DFT results

KTl₄I₅ (Immm)
functional: r2SCAN+rVV10
heat capacity Cv at 50 K: 200 J/(mol K)
heat capacity Cv at 100 K: 234 J/(mol K)
heat capacity Cv at 200 K: 245 J/(mol K)
heat capacity Cv at 298 K: 248 J/(mol K)
heat capacity Cv at 600 K: 249 J/(mol K)
heat capacity Cv at 1000 K: 249 J/(mol K)

Ca₅Ir₃O₁₂ (P-62m)
functional: r2SCAN
heat capacity Cv at 50 K: 46 J/(mol K)
heat capacity Cv at 100 K: 146 J/(mol K)
heat capacity Cv at 200 K: 306 J/(mol K)
heat capacity Cv at 298 K: 388 J/(mol K)
heat capacity Cv at 600 K: 466 J/(mol K)
heat capacity Cv at 1000 K: 486 J/(mol K)

BaZn(CN₂)₂ (Pbca)
functional: r2SCAN
heat capacity Cv at 50 K: 33.6 J/(mol K)
heat capacity Cv at 100 K: 72.0 J/(mol K)
heat capacity Cv at 200 K: 114.4 J/(mol K)
heat capacity Cv at 298 K: 136.0 J/(mol K)
heat capacity Cv at 600 K: 167.2 J/(mol K)
heat capacity Cv at 1000 K: 183.2 J/(mol K)

ScCrO₄ (Fddd)
functional: r2SCAN+U
heat capacity Cv at 50 K: 13.8 J/(mol K)
heat capacity Cv at 100 K: 48.0 J/(mol K)
heat capacity Cv at 200 K: 90.6 J/(mol K)
heat capacity Cv at 298 K: 111.6 J/(mol K)
heat capacity Cv at 600 K: 136.8 J/(mol K)
heat capacity Cv at 1000 K: 144.6 J/(mol K)

Ca6MnN5 (P63/mcm)
functional: r2SCAN
heat capacity Cv at 50 K: 34 J/(mol K)
heat capacity Cv at 100 K: 115 J/(mol K)
heat capacity Cv at 200 K: 209 J/(mol K)
heat capacity Cv at 298 K: 248 J/(mol K)
heat capacity Cv at 600 K: 284 J/(mol K)
heat capacity Cv at 1000 K: 294 J/(mol K)

InGa2F9 (P321)
functional: r2SCAN
heat capacity Cv at 50 K: 42 J/(mol K)
heat capacity Cv at 100 K: 114 J/(mol K)
heat capacity Cv at 200 K: 205 J/(mol K)
heat capacity Cv at 298 K: 246 J/(mol K)
heat capacity Cv at 600 K: 283 J/(mol K)
heat capacity Cv at 1000 K: 294 J/(mol K)

CaSnO3 (Pnma)
functional: r2SCAN
heat capacity Cv at 50 K: 12.0 J/(mol K)
heat capacity Cv at 100 K: 40.0 J/(mol K)
heat capacity Cv at 200 K: 79.0 J/(mol K)
heat capacity Cv at 298 K: 98.0 J/(mol K)
heat capacity Cv at 600 K: 116.5 J/(mol K)
heat capacity Cv at 1000 K: 121.5 J/(mol K)

BiMnVO5 (P-1)
functional: r2SCAN+U
heat capacity Cv at 50 K: 32.0 J/(mol K)
heat capacity Cv at 100 K: 74.4 J/(mol K)
heat capacity Cv at 200 K: 128.0 J/(mol K)
heat capacity Cv at 298 K: 154.4 J/(mol K)
heat capacity Cv at 600 K: 184.8 J/(mol K)
heat capacity Cv at 1000 K: 193.6 J/(mol K)

Ba₂MgBiSb (Cmc2₁)
functional: r2SCAN+rVV10
heat capacity Cv at 50 K: 69.0 J/(mol K)
heat capacity Cv at 100 K: 102.0 J/(mol K)
heat capacity Cv at 200 K: 118.0 J/(mol K)
heat capacity Cv at 298 K: 121.5 J/(mol K)
heat capacity Cv at 600 K: 124.0 J/(mol K)
heat capacity Cv at 1000 K: 124.5 J/(mol K)

TiOBr (Pmmn)
functional: r2SCAN+U+rVV10
heat capacity Cv at 50 K: 15.6 J/(mol K)
heat capacity Cv at 100 K: 33.3 J/(mol K)
heat capacity Cv at 200 K: 54.6 J/(mol K)
heat capacity Cv at 298 K: 63.3 J/(mol K)
heat capacity Cv at 600 K: 71.4 J/(mol K)
heat capacity Cv at 1000 K: 73.5 J/(mol K)

Cu3VTe2Se2 (Cmm2)
functional: r2SCAN
heat capacity Cv at 50 K: 66.4 J/(mol K)
heat capacity Cv at 100 K: 131.2 J/(mol K)
heat capacity Cv at 200 K: 176.0 J/(mol K)
heat capacity Cv at 298 K: 188.0 J/(mol K)
heat capacity Cv at 600 K: 196.8 J/(mol K)
heat capacity Cv at 1000 K: 198.4 J/(mol K)

MnIn₂O₄ (Fd-3m)
functional: r2SCAN+U
heat capacity Cv at 50 K: 21.7 J/(mol K)
heat capacity Cv at 100 K: 58.1 J/(mol K)
heat capacity Cv at 200 K: 114.1 J/(mol K)
heat capacity Cv at 298 K: 140.7 J/(mol K)
heat capacity Cv at 600 K: 164.5 J/(mol K)
heat capacity Cv at 1000 K: 170.8 J/(mol K)